When Cu2O (space group No. 64) is calculated with r2SCAN+U, the cell volume V (72 atoms) is 908.6 Å³.
When TlCrF3 (space group No. 140) is calculated with r2SCAN, the cell volume V is 306.4 Å³, the number of atoms in the cell is 20 and the volume per atom is 15.32 Å³.
When cubic Zr2C is calculated with PBEsol, the cell volume V (48 atoms) is 812.5 Å³.
We ran PBEsol+D3 on zinc-blende GaBi (space group F-43m) and found that its cell volume V (Z = 4) is 248.4 Å³.
When K7Ca8PbBi8Cl48 (space group P-1) is calculated with HSEsol, the cell volume V (Z = 1) is 2310 Å³.
When MnNi2SnN (space group No. 123) is calculated with HSEsol, the cell volume V is 59.38 Å³ and the number of formula units Z is 1.
When In3GaAl4Sb8 (space group No. 6) is calculated with vdW-DF2, the cell volume V is 561.9 Å³ and the number of formula units Z is 1.
We ran r2SCAN+rVV10 on Ra2BaCaBi2 (space group Immm) and found that its cell volume V is 529.0 Å³, its number of atoms in the cell is 12 and its volume per atom is 44.08 Å³.
When MnIrO4 (space group No. 109) is calculated with r2SCAN+U, the cell volume V is 243.4 Å³, the number of formula units Z is 4 and the volume per atom is 10.14 Å³.
When Ruddlesden-Popper Sr2MoO4 is calculated with r2SCAN, the cell volume V (14 atoms) is 198.4 Å³.
When CsLaO2 (space group No. 194) is calculated with r2SCAN+D4, the cell volume V (Z = 2) is 167.9 Å³.
When Nb5Cr (space group Cmmm) is calculated with r2SCAN, the cell volume V (12 atoms) is 203.5 Å³.
When Zr5N6 (space group No. 193) is calculated with r2SCAN, the cell volume V is 284.7 Å³ and the number of atoms in the cell is 22.
We ran r2SCAN+U on Ti16V7SiO40 (space group No. 2) and found that its cell volume V is 677.8 Å³ and its number of formula units Z is 1.
When W2VS5Te (space group No. 156) is calculated with LDA (remark: doubtful), the cell volume V is 159.4 Å³ and the number of atoms in the cell is 9.
We ran r2SCAN+rVV10 on GeTa2O7 (space group No. 131) and found that its cell volume V is 251.0 Å³ and its number of atoms in the cell is 20.
When Cs2Rh2Sn (space group R-3m) is calculated with r2SCAN+rVV10, the cell volume V (hexagonal axes) is 607.8 Å³ and the number of formula units Z is 3.
We ran SevenNet-0 (machine-learned potential) on HfZrO4 (space group Cmmm) and found that its cell volume V is 156.4 Å³, its number of atoms in the cell is 12 and its volume per atom is 13.03 Å³.
We ran r2SCAN on InIrS (space group No. 31) and found that its cell volume V (Z = 2) is 110.3 Å³.
We ran WC on KNaPH (space group No. 156) and found that its cell volume V (Z = 1) is 89.70 Å³.
When Pd4Se (space group No. 114) is calculated with PBEsol, the cell volume V is 153.5 Å³ and the number of formula units Z is 2.
We ran PBEsol on Au5Ag4 (space group No. 139) and found that its cell volume V is 302.4 Å³ and its number of formula units Z is 2.
We ran PBEsol on Cd3MnS2Se2 (space group No. 166) and found that its cell volume V (hexagonal axes) is 485.3 Å³, its number of atoms in the cell is 24 and its volume per atom is 20.22 Å³.
When ZrMo2N3 (space group No. 182) is calculated with LDA, the cell volume V is 124.2 Å³ and the number of formula units Z is 2.